DFT results

We ran optB88-vdW on cubic ZrO2 in Fm-3m, cubic and found that its isotropic Poisson ratio (VRH) is 0.303, its longitudinal wave velocity of the polycrystalline aggregate is 8.024 km s⁻¹, its transverse sound velocity v_t of the polycrystalline aggregate is 4.267 km s⁻¹ and its θ_D from elastic constants is 634.9 K. When it is measured, the Poisson's ratio is 0.31 (cubic, 298 K). When ZrO2 (phase not stated) is measured, the longitudinal speed of sound is 7020 m/s (ceramic, sample density 5.70 g/cm3) and the transverse speed of sound is 3660 m/s (ceramic, sample density 5.70 g/cm3).